{"compound": "rhombohedral SrTh₂(CN₂)₂N₂(011̄5) slab", "space_group": "R3̄m, No. 166", "method": "G0W0 from r²SCAN, with the vacuum from r²SCAN", "IP (G0W0, most stable surface) [eV]": 4.45, "surface G0W0 electron affinity [eV]": 1.39}
{"compound": "monoclinic AgCr(SO₄)₂", "space_group": "C2/m, No. 12", "method": "r²SCAN+U", "phonon contribution to the Helmholtz free energy (T = 50 K) [meV/atom]": 91, "phonon contribution to the Helmholtz free energy (T = 100 K) [meV/atom]": 89, "phonon contribution to the Helmholtz free energy (T = 200 K) [meV/atom]": 79, "phonon contribution to the Helmholtz free energy (T = 298 K) [meV/atom]": 62, "phonon contribution to the Helmholtz free energy (T = 600 K) [meV/atom]": -19, "phonon contribution to the Helmholtz free energy (T = 1000 K) [meV/atom]": -178}
{"compound": "monoclinic gold titanium telluride Au₂TiTe₃", "space_group": "C2/m, No. 12", "method": "HSE06 hybrid DFT", "computed energy band gap [eV]": 0.41}
{"compound": "Cu3Ag", "space_group": "P4/nmm", "method": "r2SCAN meta-GGA", "Cu 3d PDOS per atom integrated over occupied states": 9.8, "barycentre of the filled part of the Cu 3d band referenced to the Fermi energy [eV]": -2.90, "Ag 4d PDOS per atom integrated over occupied states": 9.9, "barycentre of the filled part of the Ag 4d band referenced to the Fermi energy [eV]": -5.06}
{"compound": "GeSiO4", "space_group": "Cc", "method": "HSE06+BSE", "EB of the lowest-lying direct exciton [eV]": 1.373, "refractive index n at 589 nm with electron-hole interaction": 1.631}
{"compound": "triclinic silver gold antimonide Ag₅Au₄Sb", "space_group": "P1̄, No. 2", "method": "r2SCAN meta-GGA", "Ag 4d PDOS per atom integrated over occupied states": 9.9, "barycentre of the filled part of the Ag 4d band referenced to the Fermi energy [eV]": -4.75, "Au 5d PDOS per atom integrated over occupied states": 9.8, "barycentre of the filled part of the Au 5d band referenced to the Fermi energy [eV]": -4.43, "Sb 5s PDOS per atom integrated over occupied states": 1.9, "barycentre of the filled part of the Sb 5s band referenced to the Fermi energy [eV]": -9.51}
{"compound": "orthorhombic zinc iron sulfide ZnFe₂S₃", "space_group": "Cmc2₁, No. 36", "method": "r2SCAN meta-GGA", "cell volume per atom [Å³/atom]": 19.4}
{"compound": "Cd2Al2O5", "space_group": "R3m", "method": "DFT (PBEsol)", "formation enthalpy [eV per atom]": -2.01}